DFT results

r²SCAN predicts that hexagonal Hf4CuSnC2 [P-6m2] has a shortest Hf–C distance of 2.26 Å, a shortest Hf–Cu distance of 2.79 Å and a shortest Hf–Sn distance of 3.06 Å.

r²SCAN+rVV10 predicts that Ba2SrBi2 [P-3m1] has an energy above the convex hull of 49 meV atom⁻¹, a cohesive energy of the solid of 3.41 eV per atom, a volumetric mass density of 5.86 g/cm³ and an E_form (SOC) of -1.094 eV per atom.

r²SCAN predicts that orthorhombic ZrAl2Ge2 [Cmcm] has a volume-normalised absorption cross-section of a small spherical particle in water over 400–700 nm of 7.7 μm²/μm³ and a volume-normalised absorption cross-section of a small spherical particle in water over 700–1350 nm of 4.2 μm²/μm³.

HSE gives hexagonal GeI2 [P6_3mc] an electronic dielectric constant of 6.96, a refr. index of 2.64, a birefringence δ of 0.551, a normal-incidence reflectance below the band gap of 0.203 and an electronic contribution to the polarizability of 16.9 Å³ per formula unit.